Computed values

Compound; Space group; Method; Remark; Net magnetic moment [μB per formula unit]
Ti₂BeB₃; Pmm2, no. 25; r2SCAN; -; 0.00
perovskite lanthanum titanium trioxide; Pnma, no. 62; r²SCAN+U; -; 0.00
CaTe₂; Pa-3, no. 205; r²SCAN+rVV10; -; 0.00
Ba₂LaAs₂; R-3m, no. 166; r²SCAN+rVV10; -; 0.00
Mg₂ZnO₃; Imm2, no. 44; r2SCAN; -; 0.00
VCr2Si6; C222; r2SCAN; -; 0.97
ZnCo₃Sb₄O₁₄; P6₃, no. 173; r²SCAN+U; the magnetic order is undecided; 0.00
Li₄Ba₅Cd₂S₉; R3m, no. 160; r²SCAN+rVV10; -; 0.00
RbK₂Au₃P₂; R-3m, no. 166; r²SCAN+rVV10; -; 0.00
BaCa5I6F6; Pmm2; vdW-DF3-opt2; -; 0.00
LiAgGa₂S₄; I-4, no. 82; HSEsol; -; 0.00
Y₂Ru₃Ir; R-3m, no. 166; r2SCAN; -; 0.00